[r2SCAN+rVV10] NbMoSe2Te2 (space group P3m1): E_form = -0.62 eV per atom